r2SCAN meta-GGA run on Ca2Ag2Au15 (R-3m) finished: real relative permittivity (n² − k²) at 633 nm = -13, ε_2 at 633 nm = 7.3